First-principles data

ZnLuAlSe4 (space group I-4) / DFT (r2SCAN) / bulk elastic modulus: 33 GPa
Sr2B2S5 (space group P1) / r2SCAN+rVV10 and r2SCAN (remark: signs depend on the cell's orientation) / piezoelectric strain constant d11: 4.0 pC/N / piezoelectric strain constant d12: -0.4 pC/N / piezoelectric strain constant d13: 3.2 pC/N / piezoelectric strain constant d14: 2.0 pC/N / piezoelectric strain constant d15: 6.1 pC/N / piezoelectric strain constant d16: 8.5 pC/N
PI3 (space group P-31m) / r2SCAN+rVV10 shifted to the HSE06 gap / refractive index n (λ → ∞): 3.12 / clamped-ion dielectric permittivity ε(∞): 9.71 / index of refraction at 589 nm: 3.94 / optical anisotropy Δn in the long-wavelength limit: 0.256 / double refraction for 589 nm light: 0.617 / direct-transition absorption onset at α = 1 × 10⁴ cm⁻¹: 2.33 eV
Ag4SbSe4 (space group C2/m) / r2SCAN+rVV10 / volume per atom: 22.2 Å^3/atom
ZnHfF6 (space group R-3) / DFT (r2SCAN) / per-atom electron population of the occupied Zn(3d) states: 10 / DOS-weighted average of E − E_VBM over occupied Zn 3d states: -2.14 eV / per-atom electron population of the occupied Hf(5d) states: 1.4 / DOS-weighted average of E − E_VBM over occupied Hf 5d states: -3.08 eV / per-atom electron population of the occupied F(2p) states: 5.6 / DOS-weighted average of E − E_VBM over occupied F 2p states: -2.19 eV
YZrONS (space group P3m1) / DFT (r2SCAN) / volume per atom: 15.4 Å^3/atom
La2ScGaO6 (space group P21/c) / DFT (r2SCAN) / root mean square displacement (RMSD) of La along the crystallographic a axis at 298 K: 0.071 Å / b-axis RMS displacement of La at 298 K: 0.074 Å / √⟨u_c²⟩ of La at 298 K: 0.070 Å / root mean square displacement (RMSD) of Sc along the crystallographic a axis at 298 K: 0.061 Å / b-axis RMS displacement of Sc at 298 K: 0.061 Å / √⟨u_c²⟩ of Sc at 298 K: 0.061 Å
Ba6PtAu2 (space group P21/c) / DFT (r2SCAN) / density of states at the Fermi level: 0.75 per eV per atom
BaSrTl4Se4 (space group P2/m) / r2SCAN+rVV10 / hole conductivity effective mass (directional harmonic mean): 0.344 m_0
Sr2AlVO6 (space group Fm-3m) / DFT (r2SCAN) / wavenumber of the lowest-lying optical phonon at the Brillouin zone centre (negative if imaginary): 133.2 cm^-1
Cu8InSn2 (space group C2/m) / hybrid DFT (HSE06) / electronic density of states near the Fermi level (within about 0.4 eV): 0.215 states/eV per atom
Ga3AlO6 (space group P-1) / DFT (r2SCAN) / Ga phonon band center: 252 cm^-1 / Al phonon band center: 405 cm^-1 / O phonon band center: 505 cm^-1
Rh–β-Ga2O3(001) interface / DFT (r2SCAN) / specific interface energy γ_i: 2.33 J m⁻²
hexagonal perovskite Ba5Ta4O15, C replacing O, at (0.5, 0, 0) on a 3e lattice site / r2SCAN with HSE06 band edges (remark: further charges may be stable) / number of unpaired electrons per defect of charge +4: 0.00 / number of unpaired electrons per defect of charge +2: 0.00 / number of unpaired electrons per defect of charge 0: 2 / number of unpaired electrons per defect of charge -1: 1 / number of unpaired electrons per defect of charge -2: 0.00
CrMnPd4Ga2 (space group P4/mmm) / DFT (r2SCAN) / local magnetic moment on Cr: -3.55 μB / local magnetic moment on Mn: 4.09 μB
YZnSn (10-10) surface (space group P63/mmc), terminated by a half-occupied layer of Y, with ZnSn beneath / DFT (r2SCAN) / specific surface energy: 1.42 J m⁻²
KCu2P (space group I41/amd) / r2SCAN shifted to the HSE06 gap / n_o(589 nm): 4.46 / real part of the refractive index for E ∥ c at 589 nm: 4.19
fluorite-type PtAl2 (space group Fm-3m), W replacing Pt, 1-in-8 replacement / TM / electronic density of states near the Fermi level (within about 0.4 eV): 0.468 states/eV per atom
Sr4Cu3Au (space group Pmm2) / DFT (r2SCAN) / interband contribution to ε_2 at 0.5 eV: 21 / interband contribution to ε_2 at 0.75 eV: 39 / interband contribution to ε_2 at 1 eV: 28 / interband contribution to ε_2 at 1.25 eV: 16 / interband contribution to ε_2 at 1.5 eV: 13 / interband contribution to ε_2 at 2 eV: 11
CdAlSbSe (space group R3m), under biaxial strain of -3% in the (0001) plane / optB88-vdW / volume per atom: 28.8 Å^3/atom
ScNbSi2O8 (space group I-4m2), free holes / r2SCAN + spin-orbit coupling / thermopower at 300 K for a doping level of 1e+18 cm⁻³: 639 uV/K / thermopower at 300 K for a doping level of 1e+19 cm⁻³: 441 uV/K / thermopower at 300 K for a doping level of 1e+20 cm⁻³: 246 uV/K / thermopower at 300 K for a doping level of 1e+21 cm⁻³: 87 uV/K
Al2InGa5As7Sb (space group Pm) / MACE-MPA-0+D3(BJ) (machine-learned potential) / aggregate compressional wave velocity V_P: 4.625 km/s / aggregate shear-wave velocity V_S: 2.425 km/s / Debye temperature (elastic): 279.2 K
IrAlSi (space group Pmn21) / DFT (r2SCAN) / nearest-neighbour bond length d(Ir–Si): 2.39 Å / nearest-neighbour bond length d(Ir–Al): 2.57 Å
Cs2ZnGe3Se8 (space group P212121) / DFT (r2SCAN) / atomization energy per atom: 3.25 eV/atom